Computed values

[r²SCAN+D3(BJ)] anorpiment (As2S3), at 1 gigapascals: longest As bond length in the first coordination shell = 2.278 angstrom, ΔV/V = -4.994 %
[DFT (r2SCAN)] Mo4W3Ta (Pmmm): real part of the dielectric function at 633 nm = -1.4, imaginary part of the dielectric function at 633 nm = 24
[r²SCAN + SOC] AuNa2KO2 (Pnnm), electron transport: 300 K Seebeck coefficient when doped to 1e+18 carriers per cubic centimeter = -628 μV K⁻¹, 300 K Seebeck coefficient when doped to 1e+19 carriers per cubic centimeter = -430 μV K⁻¹, 300 K Seebeck coefficient when doped to 1e+20 carriers per cubic centimeter = -239 μV K⁻¹, 300 K Seebeck coefficient when doped to 1e+21 carriers per cubic centimeter = -86 μV K⁻¹
[DFT (r2SCAN)] UFe8Al4 (I4/mmm): N(E_F) = 0.58 per eV per atom
[r²SCAN+rVV10] MnSe2 (R-3m): bare plasma frequency ω_pl = 1.96 eV, root mean square (RMS) electron velocity on the Fermi surface = 3.56 ×10⁵ m/s, ρλ = 48.0 ×10⁻¹⁶ Ω m², lowest plasma frequency ω_p = 1.71 eV, max. plasma freq. = 2.07 eV, ρλ along the most favorable axis = 43.2 ×10⁻¹⁶ Ω m²
[DFT (r2SCAN)] FeCoB (Pmma): N(E_F) = 0.48 per eV per atom
[r²SCAN+rVV10 with HSE06 band edges] GeAs4Se7 (P-3m1), V(Se) defect, 2d (1/3, 2/3, z) with z = 0.65, growth limit where the defect's ΔH_f is lowest (remark: further charges may be stable): defect formation energy at the valence band maximum (q = +2) = 0.03 eV, defect formation energy at the valence band maximum (q = +1) = 0.49 eV, defect formation energy at the valence band maximum (q = 0) = 0.30 eV
[HSE03] RuRhAl12 (Amm2), neutral Al vacancy (next to 9 Al, 1 Rh and 1 Ru), 28-atom cell: DOS within ~0.4 eV of E_F = 0.248 states/eV per atom
[r²SCAN+U] InVSbO6 (C2/c): volume = 11.5 A^3/atom
[AK13] 3R-AlAgO2 (remark: doubtful): hole eff. mass (directional harmonic avg.) = 1.220 m₀
[r²SCAN+rVV10] Pd(001) deposited on B-type pentoxide-structured Nb2O5(111) (remark: this method failed a lab check: a work of adhesion's change between two substrates): work of separation (WoS) = 1.13 J/m^2, metal–substrate work of adhesion W_a (not exceeding 2σ_metal) = 1.13 J/m^2, contact angle (CA) = 117 °
[DFT (r2SCAN)] YTlK2O4 (P2/m): electron effective mass at 3° from the a axis = 0.31 m₀, conduction-band effective mass along b = 0.34 m₀, effective electron mass at 3° to the ab-plane normal = 0.54 m₀
[DFT (r2SCAN)] Ni6Zr5Sc (Immm): electric field gradient (EFG) V_zz at scandium nuclei = -1.70 ×10²¹ V/m², scandium electric field gradient (EFG) asymmetry parameter = 0.50, magnitude of the Sc quadrupole coupling constant = 9.07 MHz, highest-frequency Sc NQR line = 1.89 MHz
[DFT (PBEsol)] AlIn3N2As2 (Cm): volume = 21.3 A^3/atom
[DFT (r2SCAN)] Ta7Mo5 (P4/mmm): formation energy from the elements = -0.18 eV atom⁻¹
[DFT (r2SCAN)] YLa (R-3m): formation energy from the elements = 0.03 eV atom⁻¹